First-principles data

Formula  Symmetry  Case  Functional  Frequency below which heat is carried in 100 nm grains (50%) [cm-1]  Frequency below which heat is carried in 100 nm grains (90%) [cm-1]
YPSe2S2  P-1  at 300 K  r2SCAN+rVV10  36  122
NdP5  P21/m  at 300 K  r2SCAN meta-GGA  72  163
PdPtTeO6  P-31c  at a temperature of 300 K  r2SCAN meta-GGA  88  175
gallium vanadium oxide Ga2V2O7  C2/c  at a temperature of 300 K  r2SCAN+U  78  320